{"formula": "Ba1 Be2 Sb2", "sg": "P-3m1, trigonal", "xc": "r2SCAN+rVV10", "volume of the unit cell [Å³]": 125.9, "number of formula units Z": 1, "volume per atom [Å³]": 25.17}
{"formula": "Ag2 La1 Mg1", "sg": "Fm-3m, cubic", "xc": "PET-OMAD-S (machine-learned potential)", "unit cell volume (16 atoms) [Å³]": 373.2, "volume per atom [Å³]": 23.32}
{"formula": "Ca1 Ga2 Pd1 Pt1", "sg": "P4/nmm, tetragonal", "xc": "r2SCAN+SOC", "volume of the conventional unit cell (10 atoms) [Å³]": 186.2, "volume per atom [Å³]": 18.62}
{"formula": "Cu1 La2 Li1 O2 S2", "sg": "P-4m2, tetragonal", "xc": "DFT (r2SCAN)", "unit cell volume [Å³]": 136.5, "number of formula units Z": 1}
{"formula": "ordered Mg0.8Zn0.2O", "sg": "I4/m, tetragonal", "xc": "hybrid DFT (HSE06)", "unit cell volume [Å³]": 187.4, "number of atoms in the cell": 20}
{"formula": "Ag1 O3 Se1", "sg": "P2_1/m, monoclinic", "xc": "DFT-PBEsol", "cell volume [Å³]": 243.1, "number of atoms in the cell": 20, "volume per atom [Å³]": 12.15}
{"formula": "B3 N6 Na1 Pb2 Sr2", "sg": "Fmmm, orthorhombic", "xc": "PET-OMAD-S (machine-learned potential)", "unit cell volume [Å³]": 842.1, "number of atoms in the cell": 56}
{"formula": "Mg1 Se2 Zn1", "sg": "R3m, rhombohedral", "xc": "DFT-PBE", "cell volume V (hexagonal axes) [Å³]": 301.8, "number of formula units Z": 3}
{"formula": "Cu3MoAs2", "sg": "P-4m2", "xc": "MS-B86bl", "cell volume [Å³]": 86.72, "number of atoms in the cell": 6}
{"formula": "Al1 As2 N2 Sb3", "sg": "P3m1, trigonal", "xc": "DFT-PBEsol", "unit-cell volume (Z = 1) [Å³]": 177.9}
{"formula": "A15 trivanadium silicide", "sg": "Pm-3n, cubic", "xc": "r2SCAN+rVV10", "volume of the unit cell (8 atoms) [Å³]": 101.7}
{"formula": "CuSi2P3", "sg": "Imm2", "xc": "vdW-DF2", "cell volume (Z = 2) [Å³]": 232.8}
{"formula": "hafnium orthosilicate", "sg": "P2_1/m, monoclinic", "xc": "DFT (r2SCAN)", "unit cell volume [Å³]": 126.8, "number of formula units Z": 2, "volume per atom [Å³]": 10.57}
{"formula": "Br1 H1 Pb1 Se1", "sg": "P6_3mc, hexagonal", "xc": "DFT (r2SCAN)", "volume of the conventional unit cell (Z = 2) [Å³]": 227.7}
{"formula": "lanthanum stannate", "sg": "Fd-3m, cubic", "xc": "DFT-PBE", "unit cell volume (88 atoms) [Å³]": 1289}
{"formula": "La1 Pb2 Pt1 Si1", "sg": "I4mm, tetragonal", "xc": "DFT-PBEsol", "unit cell volume (10 atoms) [Å³]": 241.1}